[r²SCAN] BaMg₅Sn₂ (Immm, no. 71): energy above the ground-state hull = 23 meV atom⁻¹, cohesive energy (E_coh) = 2.48 eV atom⁻¹, DOS(E_F) = 0.23 per eV per atom, band-structure Sommerfeld coefficient γ_band = 4.40 mJ/(mol K²), mass density = 3.76 g cm⁻³, energy of formation including the spin-orbit interaction = -0.341 eV atom⁻¹
[r²SCAN] Ta₂CoP (P2₁/m, no. 11): energy above the ground-state hull = 21 meV atom⁻¹, cohesive energy (E_coh) = 6.68 eV atom⁻¹, DOS(E_F) = 0.47 per eV per atom, band-structure Sommerfeld coefficient γ_band = 4.40 mJ/(mol K²), mass density = 13.18 g cm⁻³, energy of formation including the spin-orbit interaction = -0.673 eV atom⁻¹
[r²SCAN] LuAu₃ (Pmmn, no. 59): energy above the ground-state hull = 0.0 meV atom⁻¹, cohesive energy (E_coh) = 4.39 eV atom⁻¹, DOS(E_F) = 0.33 per eV per atom, band-structure Sommerfeld coefficient γ_band = 3.08 mJ/(mol K²), mass density = 16.71 g cm⁻³, energy of formation including the spin-orbit interaction = -0.746 eV atom⁻¹
[r²SCAN] TaNb₁₂Rh₃ (Pmmm, no. 47): energy above the ground-state hull = 16 meV atom⁻¹, cohesive energy (E_coh) = 6.57 eV atom⁻¹, DOS(E_F) = 0.86 per eV per atom, band-structure Sommerfeld coefficient γ_band = 32.5 mJ/(mol K²), mass density = 9.58 g cm⁻³, energy of formation including the spin-orbit interaction = -0.235 eV atom⁻¹
[r²SCAN, quasi-harmonic to first order, at constant pressure, with the electrons' part, if any] Hf₂Mn₃Co (P4₃32, no. 212): r2SCAN-calculated heat capacity Cp at 300 K = 144.0 J/(mol K)
[r²SCAN] Rh₄Zn₃Ge (P4/mmm, no. 123): energy above the ground-state hull = 11 meV atom⁻¹, cohesive energy (E_coh) = 4.31 eV atom⁻¹, DOS(E_F) = 0.28 per eV per atom, band-structure Sommerfeld coefficient γ_band = 5.20 mJ/(mol K²), mass density = 10.61 g cm⁻³
[r²SCAN] NbWMoMn (F-43m, no. 216): energy above the ground-state hull = 139 meV atom⁻¹, cohesive energy (E_coh) = 5.76 eV atom⁻¹, DOS(E_F) = 0.31 per eV per atom, band-structure Sommerfeld coefficient γ_band = 2.96 mJ/(mol K²), mass density = 11.87 g cm⁻³, energy of formation including the spin-orbit interaction = 0.064 eV atom⁻¹
[r²SCAN+rVV10] PuCdSb₂ (P4/nmm, no. 129): energy above the ground-state hull = 0.0 meV atom⁻¹, cohesive energy (E_coh) = 3.21 eV atom⁻¹, DOS(E_F) = 0.57 per eV per atom, band-structure Sommerfeld coefficient γ_band = 5.40 mJ/(mol K²), mass density = 9.70 g cm⁻³, energy of formation including the spin-orbit interaction = -0.517 eV atom⁻¹
[r²SCAN] Na₄TlIn₃O₈ (R-3m, no. 166): vib. entropy (50 K) = 22 J/(mol K), vib. entropy (100 K) = 90 J/(mol K), vib. entropy (200 K) = 240 J/(mol K), vib. entropy (298 K) = 365 J/(mol K), vib. entropy (600 K) = 618 J/(mol K), vib. entropy (1000 K) = 816 J/(mol K)
[r²SCAN+rVV10] Sm3Au3Bi4 (I-43d): constant-volume heat capacity (Cv, 50 K) = 150 J/(mol K), constant-volume heat capacity (Cv, 100 K) = 216 J/(mol K), constant-volume heat capacity (Cv, 200 K) = 240 J/(mol K), constant-volume heat capacity (Cv, 298 K) = 245 J/(mol K), constant-volume heat capacity (Cv, 600 K) = 248 J/(mol K), constant-volume heat capacity (Cv, 1000 K) = 249 J/(mol K)
[r²SCAN] PbTi2O6 (C2/m): vib. entropy (50 K) = 11.7 J/(mol K), vib. entropy (100 K) = 41.4 J/(mol K), vib. entropy (200 K) = 111.6 J/(mol K), vib. entropy (298 K) = 172.8 J/(mol K), vib. entropy (600 K) = 306.9 J/(mol K), vib. entropy (1000 K) = 415.8 J/(mol K)
[r²SCAN+rVV10, harmonic, at constant volume] AgSbTe (Pnma, no. 62): harmonic heat capacity C_V at 298 K (r2SCAN) = 72.9 J/(mol K)